1. Mg$_3$MoP$_4$ (Pmn2$_1$): DFT-PBEsol Debye characteristic temperature from elastic data 237.3 K